Computed values

r2SCAN predicts that InGa3 (Pmc21) has a total magnetic moment per atom of 0.00 Bohr magnetons per atom.

r2SCAN gives KBaTiNbO6 (R3m) a total magnetic moment per atom of 0.00 Bohr magnetons per atom.

r2SCAN predicts that InGeTe3 (R-3) has a total magnetic moment per atom of 0.00 Bohr magnetons per atom.

HSE06+D3 gives α-PbO (P4/nmm) a total magnetic moment per atom of 0.00 Bohr magnetons per atom.

r2SCAN predicts that LiAg2VO4 (Fdd2) has a total magnetic moment per atom of 0.00 Bohr magnetons per atom.

r2SCAN+rVV10 predicts that Ag2BaSnSe4 (I222) has a total magnetic moment per atom of 0.00 Bohr magnetons per atom.

PBE gives L12 HfRh3 a total magnetic moment per atom of 0.00 Bohr magnetons per atom.

r2SCAN predicts that PtBe5 (F-43m) has a total magnetic moment per atom of 0.00 Bohr magnetons per atom.